According to DD-RSH-CAM, a substitutional K impurity at the Ba site (K_Ba) in BaSi₂O₅ in C2/c (8f site, fractional coordinates 0.16, 0.45, 0.44) (remark: further charges may be stable) has a transition level above valence band (0/-1) of 2.78 eV and a transition level below conduction band (0/-1) of 6.34 eV. At the DFT (r2SCAN) level, CaAl₂Ge₂O₈ in P-3 shows a formation energy of -2.66 eV/atom. According to DFT (r2SCAN), Ag₆GaSb in P4/mmm has a colour CIELAB (L*) of 82, a colour CIELAB (a*) of 6, a colour CIELAB (b*) of -1 and a colour CIELAB (C*) of 6. According to r2SCAN+U+rVV10, VHI₄ in C2/c has an electrons per atom (filled shells, V 3d) of 3.6, a band centre from the valence band top (filled shells, V 3d) of -1.82 eV, an electrons per atom (filled shells, H 1s) of 0.7, a band centre from the valence band top (filled shells, H 1s) of -5.20 eV, an electrons per atom (filled shells, I 5p) of 5.2 and a band centre from the valence band top (filled shells, I 5p) of -1.98 eV. According to DFT (r2SCAN), KCu2VS4 in Ama2 has a shear modulus of 12.1 GPa, a Young's modulus of 31.6 GPa, a Poisson ratio of 0.30, a density of 3.24 g/cm³, a hydrostatic bulk modulus of 24.7 GPa and a universal anisotropy index of 1.6. At the DFT (r2SCAN) level, YO(OH) in P2₁/m shows a shear modulus of 60 GPa and a Young's modulus of 154 GPa. According to DFT-LDA, MnPd in P4/mmm (+1.5% uniaxial strain along [001], other dimensions held) has a density of states within about 0.4 eV of the Fermi level of 0.584 states/eV per atom and a largest spin moment on one atom of 3.710 μB. Measurements on unstrained MnPd (CuAuI type, P4/mmm) find an ordered moment of 4.4 μB (for Mn, 298 K, neutron diffraction). According to DFT (PBEsol), CSi₅ in Cmc2₁ has a computed band gap of 0.00 eV. At the hybrid DFT (HSE06) level, Mg₂TiO₄ in Imma ((010)-plane biaxial strain: -2.4%, cell clamped out of plane) shows a mean distance to the nearest neighbour of 1.876 Å, a shortest distance from Ti to its first shell of neighbours of 1.786 Å and a longest distance from Ti to its first shell of neighbours of 1.861 Å. At the r2SCAN+D3(BJ) level, HfSeTe in P-3m1 shows a lattice constant a of 3.846 Å, a lattice constant c of 13.05 Å, a density of 7.651 g/cm³ and a mean distance to the nearest neighbour of 2.774 Å. At the r2SCAN+U shifted to the HSE06 gap level, AgNiF₃ in Cmcm shows a refractive index at long wavelengths of 1.68, an electronic permittivity of 2.82, a refractive index at 589 nm of 1.70, a birefringence at long wavelengths of 0.039, a birefringence at 589 nm of 0.042 and a Abbe number of 49. At the DFT (r2SCAN) level, PdZn₃ in I4/mmm shows an electrons per atom (filled shells, Pd 4d) of 9.6, a band centre from the Fermi level (filled shells, Pd 4d) of -3.64 eV, an electrons per atom (filled shells, Zn 3d) of 10 and a band centre from the Fermi level (filled shells, Zn 3d) of -7.86 eV.